Calculated properties

Task: estimate the r2SCAN result for the scandium hafnium zirconium nitride ScHf₄Zr₃N₈ [R-3m, No. 166] (remark: metallic, and in good metals electrons carry most of the heat).
Answer: bulk over shear modulus 1.59, longitudinal sound speed 6.92 km/s, transverse sound speed 4.05 km/s, mean sound speed 4.49 km/s, Debye temperature 588 K and minimum lattice thermal conductivity 1.6 W/(m K)

Task: estimate the r2SCAN+rVV10 result for the lanthanum scandium selenide La₃Sc₂Se₇ [C2/m, No. 12].
Answer: bulk modulus 67 GPa

Task: estimate the r2SCAN + spin-orbit coupling result for the aluminum chromium vanadium oxide AlCrV₂O₆ [R3, No. 146].
Answer: spin magnetisation 0.12 T

Q: What does r2SCAN+U give for the cadmium nickel fluoride CdNiF₆ [R-3, No. 148]?
A: The electron density of states mass is 15 m_e, the effective density of conduction states at 300 K is 1.5e+21 per cm³, the distance to the next conduction band is 0.10 eV, the hole mass is 4.2 m_e, the hole density of states mass is 10 m_e and the effective density of valence states at 300 K is 8.3e+20 per cm³.